Pt₂GeSiTe₂ [P2₁, #4] by r2SCAN+rVV10 → total magnetic moment 0.00 μB per formula unit
Sb4MnSe8 [R-3m] by TASK (remark: another spin order may be lower) → total magnetic moment 4.30 μB per formula unit